DFT results

1. orthorhombic CaMgPb [Pnma]: r2SCAN+rVV10 cell volume (12 atoms) 328.7 Å³
2. triclinic Tl2(IO3)3 [P-1]: DFT (r2SCAN) cell volume 492.8 Å³, number of atoms in the cell 28
3. triclinic C12H8ClN3OS [P-1]: r2SCAN+rVV10 cell volume 591.2 Å³, number of formula units Z 2
4. FePd [R-3m]: DFT (PBE) cell volume (hexagonal axes, Z = 3) 83.37 Å³
5. trigonal LiTa2N3 [P3_112]: DFT (PBEsol) cell volume (Z = 3) 175.9 Å³
6. indium nitride (InN): LAK cell volume (4 atoms) 64.85 Å³
7. rhombohedral NaLiCl2 [R-3m]: PET-OMAD-S (machine-learned potential) cell volume (hexagonal axes) 228.7 Å³, number of formula units Z 3
8. hexagonal LiCeSn [P6_3mc]: DFT (r2SCAN) cell volume (6 atoms) 158.2 Å³
9. Ge [Ia-3]: GFN1-xTB (tight binding) cell volume (16 atoms) 361.1 Å³, volume per atom 22.57 Å³
10. triclinic Pt2Se2ClF3 [P1]: DFT (LDA) cell volume (Z = 1) 131.1 Å³
11. orthorhombic Y2ScIn2 [Immm]: SevenNet-l3i5 (machine-learned potential) (remark: doubtful: it relaxed to a cell whose proportions differ from the given one's by over 8%) cell volume 275.1 Å³, number of atoms in the cell 10
12. monoclinic Fe3CoPdNi [Cm]: DFT (PBEsol) cell volume (12 atoms) 139.6 Å³, volume per atom 11.63 Å³